Computed values

crystal	symmetry	case	method	remark	result
Y2Sc2C3	C2/m	-	r²SCAN	-	nearest neighbours (Sc–C) 2.28 Å; nearest neighbours (Y–C) 2.51 Å
BaCu2AlS4	I-42m	-	r²SCAN	-	density 4.150 g/cm³; mean distance to the nearest neighbour 2.395 Å; lattice constant a 6.396 Å; lattice constant c 8.211 Å; mean distance from the Cu site to its 4 nearest neighbours 2.407 Å
Pd3InAs3	Cmc21	-	r2SCAN+rVV10	-	volume 18.3 Å³ per atom
Cmcm TaB(010) on Cmcm VB(001), fit 3	-	-	r2SCAN+rVV10	-	work of separation 5.17 J/m²; shortest distance across 2.17 Å
copper(001)–boron arsenide (110) interface	-	-	r2SCAN+rVV10	-	spacing 1.97 Å
Fe5Al6 (100)	Immm	-	r²SCAN	-	work function 4.47 eV
MnPO4	C2/c	-	r2SCAN+U	-	volume 11.0 Å³ per atom
ScAlGa	I4/mmm	-	PBEsol	-	calculated band gap 0.00 eV
GdY3S6	P21/m	-	r²SCAN	-	energy above hull 3 meV/atom; cohesive energy 5.80 eV/atom; density 4.37 g/cm³
AgAlSiTe4	I-4	-	PET-OMAD-S (machine-learned potential)	-	energy of formation -0.18 eV per atom
Tm6UO12	R-3	-	r²SCAN	-	mean Bader basin volume (Tm) 12.3 Å³; mean Bader basin volume (U) 14.3 Å³; mean Bader basin volume (O) 13.8 Å³
LaBN	Cmcm	-	r²SCAN	-	interband ε2 (3 eV) 5.9; interband ε2 (5 eV) 4.8
AgPtAsS2	Cmc21	holes	r2SCAN + SOC	The undoped crystal's own electrons and holes change the coefficient by 10 μV/K or more up to 10¹⁸ per cm³ at 300 K, up to 10¹⁹ at 600 K and up to 10²⁰ at 900 K, and the second set's often at heavier doping and lower temperature too. Those values, of which some even have their sign reversed, hang on the gap, and on giving electrons and holes the same relaxation time. r2SCAN usually makes a gap too narrow. HSE06 gives these bands a gap of 0.69 eV	highest power factor over relaxation time (600 K) 13 ×10¹⁰ W/(m K² s); highest power factor over relaxation time (900 K) 24 ×10¹⁰ W/(m K² s)
Si7Ge2Sn5	R3m	-0.8% biaxial strain in the (10-10) plane	r²SCAN	-	energy relative to the unstrained cell 1.601 meV/atom; mean in-plane stress, positive in tension -1.197 GPa
Ba2OI2	Ibam	T = 600 K	r2SCAN+rVV10	-	median speed (heat carriers along the best direction) 1.5 km/s; median lifetime (heat carriers along the best direction) 2.0 ps
TaNb2Zn	P4/mmm	-	r²SCAN	-	volume 17.0 Å³ per atom